Mg4ScPS4 (P42/m) by a calculation of effective masses (r2SCAN on HSE06's structure, without spin-orbit coupling) -> absolute VBM offset between spin channels 0.00 eV, average effective mass of the heavier carrier (r2SCAN) 1.00 m_0
magnesium zinc tin oxide MgZnSn$_2$O$_6$ (R3, rhombohedral) by a calculation of effective masses (r2SCAN on HSE06's structure, without spin-orbit coupling) -> absolute VBM offset between spin channels 0.00 eV
LiInSeS (Pmm2) by a calculation of effective masses (r2SCAN on HSE06's structure, without spin-orbit coupling) -> absolute VBM offset between spin channels 0.00 eV
chalcopyrite AgFeSe2 (I-42d) by a calculation of effective masses (r2SCAN on HSE06's structure, without spin-orbit coupling) -> absolute VBM offset between spin channels 0.00 eV